Simulation summary

Sc5Se4S (R-3m) was studied in r2SCAN meta-GGA, where its unit-cell volume (hexagonal axes) equals 593.7 Å³, its number of formula units Z equals 3 and its volume per atom equals 19.79 Å³. Within DFT (PBE), trigonal BaB$_{2}$O$_{3}$F$_{2}$ (P321) is found to have a unit-cell volume of 90.40 Å³ and a number of formula units Z of 1. Within r2SCAN meta-GGA, tetragonal Ti$_{2}$NbSi$_{2}$ (P4/mbm) is found to have a unit-cell volume (10 atoms) of 153.4 Å³. Within HISS, tetragonal Pd$_{2}$Ag$_{2}$Zn (I4/mmm) is found to have a unit-cell volume of 157.0 Å³ and a number of formula units Z of 2. tetragonal TiSn$_{2}$O$_{6}$ (P4$_{2}$/mnm) was studied in r2SCAN meta-GGA, where its unit-cell volume equals 207.5 Å³ and its number of formula units Z equals 2. Within DFT-LDA, trigonal ordered Sn$_{0.125}$Ge$_{0.875}$ (P3m1) is found to have a unit-cell volume (8 atoms) of 192.3 Å³. Within r2SCAN meta-GGA, hexagonal YCuSi (P6$_{3}$/mmc) is found to have a unit-cell volume of 111.7 Å³ and a number of formula units Z of 2. Within r2SCAN meta-GGA, orthorhombic BeHfTe (Cmcm) is found to have a unit-cell volume of 248.4 Å³ and a number of atoms in the cell of 12.